Computed values

Compound  Symmetry  Theory  Result
CdKPS4  P2_1/m, monoclinic  r2SCAN+rVV10  electric field gradient V_zz at K 0.93 ×10²¹ V/m²; quadrupole asymmetry parameter for potassium 0.12; modulus of the potassium nuclear quadrupole coupling e²Qq/h 1.36 MHz; highest-frequency K NQR line 0.683 MHz; electric field gradient V_zz at Cd -5.88 ×10²¹ V/m²; quadrupole asymmetry parameter for cadmium 0.74
Li3Fr2I5  C2/m, monoclinic  r2SCAN+rVV10  average Bader charge of Fr 0.82 e; average Bader charge of Li 0.90 e; average Bader charge of I -0.87 e
YScV2Ge2  P4/nmm  r²SCAN  magnetization M 0.0 μB/atom
La4NiPd  P4/mcc  r²SCAN  cell volume per atom 28 Å³ per atom
InCa3O  P6_3/mmc, hexagonal  r²SCAN  magnetic moment at the Ca site 0.03 Bohr magnetons; magnetic moment at the In site 0.24 Bohr magnetons
Co4ZrY  F-43m, cubic  r²SCAN  magnetic moment at the Y site -0.27 Bohr magnetons; magnetic moment at the Zr site -0.51 Bohr magnetons; magnetic moment at the Co site 1.36 Bohr magnetons
ScLiOSe  I-4m2, tetragonal  r²SCAN  in-plane electron effective mass m*_ab 0.75 mₑ
V3MgO9  C2/c, monoclinic  HSE  computed electronic band gap 1.1 eV
C12H12O3S  P-1  r2SCAN+rVV10  electron effective mass at 6° from [10−1] 2.4 mₑ; effective electron mass along a direction 11° from [010] 4.9 mₑ; electron effective mass at 25° from [101] 34 mₑ
AuAgPd4  Cmmm, orthorhombic  r²SCAN  electric field gradient V_zz at Ag -0.33 ×10²¹ V/m²
Pm-3n V3Sb(110) on F-43m CdSe(110)  -  r2SCAN+rVV10  shortest distance across the interface 2.40 Å; interfacial dipole shift -0.71 eV
NiAg2GeS4  P1, triclinic  r2SCAN and PBEsol+U  max. thickness-shear k² 6.0 %; maximum effective transverse piezoelectric coefficient e_31,f 0.50 C/m²; highest figure of merit for piezoelectric energy harvesting 2.1 GPa